- Ca8Ag2Ga (space group #8): r²SCAN density of states at the Fermi energy 0.59 per eV per atom
- La2VAgN (space group P4/mmm): r²SCAN density of states at the Fermi energy 0.48 per eV per atom
- Sc3ZnC2 (space group #194): r²SCAN density of states at the Fermi energy 0.58 per eV per atom
- Ni4Cu4Ga (space group #139): r²SCAN density of states at the Fermi energy 0.53 per eV per atom